First-principles data

* tetragonal Ag<sub>2</sub>HgSiS<sub>4</sub> (space group I-42m, tetragonal): r2SCAN elastic tensor component C<sub>11</sub> 77.4 GPa, elastic tensor component C<sub>12</sub> 56.1 GPa, elastic tensor component C<sub>13</sub> 54.7 GPa, elastic tensor component C<sub>33</sub> 79.8 GPa, elastic tensor component C<sub>44</sub> 19.0 GPa, elastic tensor component C<sub>66</sub> 25.9 GPa
* alpha-TeI: HSE06 calculated smallest direct gap 1.43 eV, calculated band gap including spin-orbit coupling 1.38 eV, calculated smallest same-k valence-to-conduction gap with SOC 1.41 eV [measured: optical gap = 1.0 eV (α, powder, diffuse reflectance), optical gap = 1.32 eV (α, single crystal, 300 K, allowed transition, optical absorption)]
* monoclinic Ce<sub>2</sub>Te<sub>7</sub>O<sub>17</sub>Br<sub>2</sub> (space group P2/c, monoclinic): r2SCAN b-axis hole effective mass 0.75 m_e, m<sub>h</sub>* along a 2.7 m_e
* cubic ordered Mg<sub>0.75</sub>Zn<sub>0.25</sub>S (space group P-43m, cubic), CB electrons: HSE06+SOC maximum PF/τ at room temperature 2.1 ×10¹⁰ W/(m K² s), maximum PF/τ at 600 K 5.6 ×10¹⁰ W/(m K² s), maximum PF/τ at 900 K 13 ×10¹⁰ W/(m K² s)
* amorphous Al67Zr27Nb6 oxide: r2SCAN+rVV10 (remark: a learned potential made the glass) 300 K min. thermal conductivity (Cahill-Pohl) 1.3 W/m·K, high-T Cahill-Watson-Pohl minimum thermal conductivity 1.6 W/m·K, longitudinal elastic wave speed 7.11 km/s, transverse acoustic velocity 3.73 km/s
* monoclinic CuCrF<sub>5</sub> (space group C2/m, monoclinic): r2SCAN+U mean atomic volume 12.9 Å3/atom
* tetragonal VSb<sub>2</sub> (space group I4/mcm, tetragonal): r2SCAN magnetic moment per atom 0.00 Bohr magnetons per atom
* tetragonal LiSr<sub>2</sub>AuO<sub>4</sub> (space group P4/mmm, tetragonal): PBEsol static relative permittivity 13.4
* tetragonal SrRhIrGe<sub>2</sub> (space group P4/nmm, tetragonal): r2SCAN width of the energy range where the principal components of Re ε differ in sign 0.00 eV, absorptive part ε<sub>2</sub> of the interband dielectric function averaged from 800 to 2500 nm 44
* CrC2 (space group P6/mmm), on the lattice of CrB2: LDA (VWN) D(E) averaged from about 0.2 eV below to about 0.2 eV above E<sub>F</sub> 0.741 states/eV per atom, average electron speed at the Fermi level 4.069 10⁵ m/s, spin polarization P close to the Fermi level 34.70 %, maximum local spin moment 1.738 μB
* monoclinic LaBiRuO<sub>5</sub> (space group C2/m, monoclinic): r2SCAN+rVV10 mean atomic volume 13.9 Å3/atom
* monoclinic Rb2K3US6 (space group C2/m): r2SCAN+rVV10 nearest-neighbour bond length d(U–S) 2.55 Å, nearest-neighbour bond length d(K–S) 3.08 Å, nearest-neighbour bond length d(Rb–S) 3.25 Å
* cubic HfIrCu<sub>4</sub> (space group F-43m, cubic): r2SCAN average QTAIM atomic volume of Hf 12.5 Å³, average QTAIM atomic volume of Ir 20.4 Å³, average QTAIM atomic volume of Cu 11.4 Å³
* Na2Zn2Si2O7 (space group Ama2), (100) surface, ending in half a plane of Na over O: r2SCAN γ<sub>surf</sub> 0.71 J m-2
* MgCd7O8 (space group P3m1): r2SCAN vibrational free energy F<sub>vib</sub> at T = 50 K 50 meV per atom, vibrational free energy F<sub>vib</sub> at T = 100 K 46 meV per atom, vibrational free energy F<sub>vib</sub> at T = 200 K 31 meV per atom, vibrational free energy F<sub>vib</sub> at T = 298 K 7 meV per atom, vibrational free energy F<sub>vib</sub> at T = 600 K -106 meV per atom, vibrational free energy F<sub>vib</sub> at T = 1000 K -313 meV per atom
* cubic LiCuTe (space group F-43m, cubic): HSE06 mean atomic volume 20.4 Å3/atom
* Na2LiTiCl6 (space group P1): r2SCAN+U on-site magnetic moment m_Ti 0.84 μB
* monoclinic IrPdSi<sub>2</sub>(110) (space group P2<sub>1</sub>/m, monoclinic), t<sub>film</sub> = 8.8 Å: r2SCAN average nearest-neighbor distance ⟨d<sub>NN</sub>⟩ 2.356 Å, slab thickness between the outermost nuclei 7.992 Å, minimum distance between any two atoms 2.256 Å
* monoclinic Ca<sub>3</sub>LaY<sub>2</sub>Te<sub>6</sub> (space group C2/m, monoclinic): r2SCAN+rVV10 R at λ = 450 nm 21 %, R at λ = 550 nm 14 %, R at λ = 633 nm 11 %, R at λ = 650 nm 11 %
* NiAs-type PtPb: r2SCAN, intrinsic part, bands filled at 300 K r2SCAN SHC 478 ħ/e S/cm, collinear spin Hall conductivity from r2SCAN with spins parallel to the spin current 282 ħ/e S/cm
* Y5C18P4 (space group P-3m1): r2SCAN+rVV10 calculated band gap 0.00 eV
* Ni5CuAl4 (space group P4/mmm): BEEF-vdW bulk modulus 155 GPa
* orthorhombic TlCdBr<sub>3</sub>(101) (space group Pnma, orthorhombic), top layer Tl, then Br, Tl, Br, Br and Cd: r2SCAN+rVV10 γ<sub>surf</sub> 0.35 J m-2
* cubic ordered Sr<sub>0.5</sub>Ca<sub>0.5</sub>Pd<sub>2</sub> (space group F-43m, cubic): r2SCAN density of states at the Fermi level 0.44 per eV per atom
* tetragonal ZrNbN (space group P4/nmm, tetragonal): PBEsol ΔH<sub>f</sub> -1.25 eV atom⁻¹
* hexagonal Sc<sub>2</sub>ZrCdB<sub>4</sub> (space group P-6m2, hexagonal): r2SCAN mean atomic volume 13.3 Å3/atom
* rhombohedral MnNi<sub>6</sub>Pt<sub>12</sub> (space group R-3, rhombohedral): r2SCAN V<sub>zz</sub>(Mn) -0.40 ×10²¹ V/m², EFG asymmetry parameter η at the Mn site 0.00, magnitude of the Mn quadrupole coupling constant 3.20 MHz, frequency of the uppermost Mn NQR line 0.959 MHz, V<sub>zz</sub>(Ni) 2.66 ×10²¹ V/m², EFG asymmetry parameter η at the Ni site 0.49
* LaZnInSe3 (space group Cmcm): r2SCAN+rVV10 electron DOS mass m<sub>de</sub> 0.69 m_e, effective density of states in the conduction band at room temperature 1.5e+19 per cm³, energy separation to the next conduction band 0.09 eV, hole effective mass m<sub>h</sub>* 0.65 m_e, density-of-states mass m<sub>d</sub>* for holes 0.88 m_e, N<sub>v</sub> at room temperature 2.1e+19 per cm³
* β-Co(111), t<sub>film</sub> = 8.0 Å: HSE06 D(E) averaged from about 0.2 eV below to about 0.2 eV above E<sub>F</sub> 0.180 states/eV per atom, spin polarization P close to the Fermi level 25.53 %, maximum local spin moment 2.074 μB
* Co2NiPt (space group I-4m2): r2SCAN (ρλ)_max (worst transport axis) 8.15 ×10⁻¹⁶ Ω m², transport spin polarization 35 %
* monoclinic ordered AlP<sub>0.625</sub>Sb<sub>0.375</sub> (space group Pm, monoclinic), lattice parameters set to Ga<sub>8</sub>P<sub>5</sub>Sb<sub>3</sub> values: r2SCAN average nearest-neighbor distance ⟨d<sub>NN</sub>⟩ 2.416 Å, average nearest-neighbor distance at the 4-coordinate Al site 2.476 Å
* tetragonal Y<sub>2</sub>Pd<sub>9</sub>Sb (space group P4/mmm, tetragonal): r2SCAN density of states at the Fermi level 0.17 per eV per atom